Compound & Symmetry & System & Theory & Remark & Result \\
\hline
R-3m CaGa2As2(11-20) on P-4m2 AlInAs2(100) [zincblende (110)] & - & - & r2SCAN+rVV10 with HSE06 band edges & - & VBM of CaGa$_{2}$As$_{2}$ relative to AlInAs$_{2}$ 1.33 eV; CBM of CaGa$_{2}$As$_{2}$ relative to AlInAs$_{2}$ 0.33 eV \\
Sc4Ru2PtSn & R-3m & - & r2SCAN meta-GGA & - & V$_{zz}$(Ru) -0.81 ×10²¹ V/m²; EFG asymmetry (Ru) 0.00; Ru NQCC (absolute value) 8.99 MHz; highest nuclear quadrupole resonance frequency of ruthenium 2.70 MHz; V$_{zz}$(Sn) 0.17 ×10²¹ V/m²; EFG asymmetry (Sn) 0.00 \\
URb$_{2}$OS$_{3}$ & Immm, orthorhombic & - & r2SCAN shifted to the HSE06 gap + spin-orbit coupling & - & computed onset–gap separation (E$_{onset}$ − E$_{gap}$) 0.08 eV; E$_{onset}$ (direct absorption, α = 10/μm) 2.28 eV; direct contribution to the absorption coefficient at 589 nm 6.1 per μm; η$_{max}$ of an ideal 0.5 μm thick solar cell (direct transitions only) 31.2 % \\
Al$_{2}$Cu$_{5}$Pt & Pbam, orthorhombic & - & r2SCAN meta-GGA & - & interband ε$_{2}$ at 3 eV 10; interband ε$_{2}$ at 5 eV 6.4 \\
CsNa2Ca2F7 & I4/mmm & - & r2SCAN meta-GGA & - & ΔE$_{hull}$ 42 meV per atom; cohesive energy (E$_{coh}$) 4.66 eV/atom; crystallographic density D$_{x}$ 3.36 g/cm^3 \\
Zr5C3As2 & R-3m & - & DFT (PBEsol) & - & G-modulus 91 GPa; elastic modulus (E) 235 GPa \\
ITO glass (In:Sn = 72:28) & - & - & r2SCAN+rVV10 & a learned potential made the glass; this method failed its lab check; its conductivities tend to be low & k$_{AF}$ (T = 100 K) 0.447 W/m-K; k$_{AF}$ (T = 150 K) 0.593 W/m-K; k$_{AF}$ (T = 200 K) 0.695 W/m-K; k$_{AF}$ (T = 250 K) 0.766 W/m-K; k$_{AF}$ (T = 400 K) 0.873 W/m-K; k$_{AF}$ (T = 500 K) 0.904 W/m-K \\
chalcopyrite cadmium germanium diphosphide & I$\bar{4}$2d, tetragonal & vacancy-mediated Cd self-diffusion, ion charge: 2, path: the easiest & HSE06 on a learned potential's paths & - & diffusion barrier 0.96 eV \\
Sn$_{6}$MgCa & P4/mmm, tetragonal & neutral Sn monovacancy (VSn) (next to 2 Ca, 2 Mg and 8 Sn), 32-atom supercell & HSEsol & - & DOS within ~0.4 eV of E$_{F}$ 0.411 states/eV per atom \\
CaCu5-type ThIr$_{5}$ (0001)/L12 NbRh$_{3}$ (111) interface & - & - & r2SCAN+rVV10 & - & work of separation 5.40 J m⁻²; d$_{min}$ (film–substrate) 2.61 Å; work function difference (ThIr$_{5}$ minus NbRh$_{3}$) 0.22 eV \\
Np$_{3}$CdRb$_{2}$O$_{12}$ & C2/c, monoclinic & - & r2SCAN meta-GGA & - & total spin moment (SOC included) 0.93 μB per formula unit \\
In0.4375Al0.1875Ga0.375As/In0.25Al0.75As on GaP0.375Sb0.625(001) & - & - & HSE06 + spin-orbit coupling & - & CBM of In$_{0.25}$Al$_{0.75}$As relative to In$_{0.4375}$Al$_{0.1875}$Ga$_{0.375}$As 0.591 eV; VBM of In$_{0.4375}$Al$_{0.1875}$Ga$_{0.375}$As relative to In$_{0.25}$Al$_{0.75}$As 0.237 eV; computed E$_{g}$(In$_{0.4375}$Al$_{0.1875}$Ga$_{0.375}$As) 0.973 eV; computed E$_{g}$(In$_{0.25}$Al$_{0.75}$As) 1.800 eV \\
Zr2V3Mn & R-3m & - & r2SCAN meta-GGA & - & σ$_{abs}$/V for a small spherical nanoparticle in water at λ = 400–700 nm 13 μm²/μm³; σ$_{abs}$/V for a small spherical nanoparticle in water at λ = 700–1350 nm 3.4 μm²/μm³ \\
Mg$_{2}$SiSe$_{4}$ & Pnma, orthorhombic & - & r2SCAN meta-GGA & - & ⟨ε$_{static}$⟩ 10.1; mean polar optical phonon energy 37 meV; average phonon energy ⟨ħω⟩ 24 meV \\
Al$_{3}$Ag$_{5}$ & Fmm2, orthorhombic & - & r2SCAN meta-GGA & - & mean Ag Bader volume 19.1 Å3; mean Al Bader volume 12.3 Å3 \\
SrTbAuTe3 & Cmcm & - & r2SCAN+rVV10 & - & E$_{form}$ -1.39 eV/atom \\
P21/c Ba2TiO4(10-1) on F-43m TaRuSb(110) & - & - & r2SCAN+rVV10 with HSE06 band edges & - & VBM of Ba$_{2}$TiO$_{4}$ relative to TaRuSb -3.71 eV; CBM of Ba$_{2}$TiO$_{4}$ relative to TaRuSb 0.81 eV \\
ZnAu$_{4}$Hf & C2/m, monoclinic & - & r2SCAN meta-GGA & - & single-crystal elastic constant C44 62.4 GPa; single-crystal elastic constant C55 41.7 GPa; single-crystal elastic constant C66 67.0 GPa; single-crystal elastic constant C15 -2.1 GPa; single-crystal elastic constant C25 -9.0 GPa; single-crystal elastic constant C35 19.2 GPa \\
BiSbO3 & Pnnm & electrons & HSE06 + spin-orbit coupling & - & thermopower S with 1e+18 carriers/cm³ at 900 K -669 μV/K; thermopower S with 1e+19 carriers/cm³ at 900 K -471 μV/K; thermopower S with 1e+20 carriers/cm³ at 900 K -275 μV/K; thermopower S with 1e+21 carriers/cm³ at 900 K -100 μV/K \\
ZnPdZr$_{4}$ & P4/mmm, tetragonal & - & r2SCAN meta-GGA & - & single-crystal elastic constant C11 186 GPa; single-crystal elastic constant C12 74.4 GPa; single-crystal elastic constant C13 98.6 GPa; single-crystal elastic constant C33 129 GPa; single-crystal elastic constant C44 72.1 GPa; single-crystal elastic constant C66 45.8 GPa \\
V$_{5}$B$_{2}$C$_{2}$ & P6$_{3}$/mmc, hexagonal & - & DFT (PBE) & - & maximum atom-resolved spin moment 0.000 μB \\
fcc Ag (111)/trigonal Mg$_{3}$Nb$_{6}$O$_{11}$ (0001) interface & - & - & r2SCAN+rVV10 & - & d$_{min}$ (film–substrate) 2.70 Å; interface dipole (ID) 1.02 eV \\
Sr3Au4Zn2Al2 & P-3m1 & - & r2SCAN meta-GGA & - & computed band gap including spin-orbit coupling 0.00 eV \\
alpha-silver gallate & R$\bar{3}$m, rhombohedral & - & r2SCAN meta-GGA & - & band center of the strongest IR absorption 365 1/cm; I$_{IR}$ of the strongest band 1425 km/mol; ΣI_IR 2288 km/mol; wavenumber of the highest-lying longitudinal polar phonon 687 1/cm \\